Simulation summary

We ran PBEsol+DMFT on TaFe₄Pd (space group F4̄3m, No. 216) and found that its Sommerfeld constant is 156.24 mJ/(mol K²).
When Zr₂FeZn (space group P4/mmm, No. 123) is calculated with PBEsol+DMFT, the Sommerfeld constant is 19.016 mJ/(mol K²).